Computed values

r2SCAN meta-GGA run on Pd3Au12In [P4/mmm] finished: mean Bader charge (Pd) = 0.08 e, mean Bader charge (Au) = -0.10 e, mean Bader charge (In) = 0.96 e
r2SCAN meta-GGA run on Sr2IrSn8 [P4/mmm] finished: mean Bader charge (Sr) = 1.30 e, mean Bader charge (Ir) = -1.25 e, mean Bader charge (Sn) = -0.17 e
r2SCAN meta-GGA run on Y2PdSn3 [Cm] finished: mean Bader charge (Y) = 1.57 e, mean Bader charge (Pd) = -1.13 e, mean Bader charge (Sn) = -0.67 e
r2SCAN meta-GGA run on Na2HfSnS4 [P2/m] finished: mean Bader charge (Na) = 0.87 e, mean Bader charge (Hf) = 2.23 e, mean Bader charge (Sn) = 1.13 e, mean Bader charge (S) = -1.27 e
r2SCAN meta-GGA run on Pd5Sb [C2/m] finished: mean Bader charge (Pd) = -0.15 e, mean Bader charge (Sb) = 0.75 e
r²SCAN+rVV10 run on Tb(HSeO3)(SeO3)·2H2O [P2_12_12_1] finished: mean Bader charge (Tb) = 2.30 e, mean Bader charge (H) = 0.63 e, mean Bader charge (Se) = 2.10 e, mean Bader charge (O) = -1.21 e
r2SCAN meta-GGA run on Sr6MgAg [I4/mmm] finished: mean Bader charge (Sr) = 0.57 e, mean Bader charge (Mg) = -1.62 e, mean Bader charge (Ag) = -1.79 e
r2SCAN meta-GGA run on ZnCm2TiO6 [P2_1/c] finished: mean Bader charge (Zn) = 1.36 e, mean Bader charge (Cm) = 2.13 e, mean Bader charge (Ti) = 2.31 e, mean Bader charge (O) = -1.32 e
r2SCAN meta-GGA run on LiTa4O8 [Cm] finished: mean Bader charge (Li) = 0.93 e, mean Bader charge (Ta) = 2.34 e, mean Bader charge (O) = -1.29 e
r2SCAN meta-GGA run on Sr2MnMoN4 [Pmmn] finished: mean Bader charge (Sr) = 1.50 e, mean Bader charge (Mn) = 1.26 e, mean Bader charge (Mo) = 2.08 e, mean Bader charge (N) = -1.58 e
r2SCAN meta-GGA run on SrCaAuGa [Amm2] finished: mean Bader charge (Sr) = 1.32 e, mean Bader charge (Ca) = 1.34 e, mean Bader charge (Au) = -1.66 e, mean Bader charge (Ga) = -1.01 e
r2SCAN meta-GGA run on Sc2GeSb [Cmcm] finished: mean Bader charge (Sc) = 1.52 e, mean Bader charge (Ge) = -1.43 e, mean Bader charge (Sb) = -1.61 e